| formula | symmetry | theory | result |
|---|---|---|---|
| ScNiIr2 | #123 | DFT (r2SCAN) | volume of the unit cell 56.84 Å³; number of formula units Z 1; volume per atom 14.21 Å³ |
| NbZrTa2Ge2 | I4mm | r2SCAN+SOC | unit-cell volume 215.4 Å³; number of atoms in the cell 12; volume per atom 17.95 Å³ |
| TiAl4 | #87 | hybrid DFT (HSE06) | unit-cell volume (Z = 2) 160.1 Å³; volume per atom 16.01 Å³ |
| CsHf25C20Sb10 | #12 | r2SCAN+rVV10 | unit cell volume 2062 Å³; number of formula units Z 2; volume per atom 18.41 Å³ |
| Sr12MgAu5 | #71 | DFT (r2SCAN) | volume of the conventional unit cell 1360 Å³; number of formula units Z 2 |
| NbSiC2 | #6 | PET-OMAD-S (machine-learned potential) | volume of the unit cell 243.7 Å³; number of formula units Z 5; volume per atom 12.19 Å³ |
| PdCu4 | #87 | hybrid DFT (HSE06) | cell volume (Z = 2) 126.4 Å³ |
| GaMo2O6 | Pc | r2SCAN+U | conventional cell volume 196.2 Å³; number of formula units Z 2; volume per atom 10.90 Å³ |